| Formula | Space group | Method | Remark | Result |
|---|---|---|---|---|
| cerium oxyselenide (Ce2O2Se) | P-3m1 | r2SCAN | doubtful: the cell isn't fully relaxed | cell volume V 98.11 Å³; number of formula units Z 1 |
| cubic scandium nitride | - | HSE06 | - | cell volume V 90.48 Å³; number of formula units Z 4 |
| Mg3CdO4 | Pmn2_1 | HSE06 | - | cell volume V (16 atoms) 204.8 Å³ |
| HfAuAg | I4mm | vdW-DF-C09 | - | cell volume V (6 atoms) 107.9 Å³; volume per atom 17.98 Å³ |
| Rh2NbSn | I4/mmm | r2SCAN | - | cell volume V (Z = 2) 129.0 Å³ |
| CrMn2 | P63/mmc | r2SCAN | - | cell volume V 173.5 Å³; number of formula units Z 4 |
| potassium chromate (K2CrO4) | Pnma | revPBE | it relaxed far from the starting structure | cell volume V (28 atoms) 564.2 Å³ |
| Sr6AsP2At3 | C2/m | BEEF-vdW | - | cell volume V (24 atoms) 904.2 Å³ |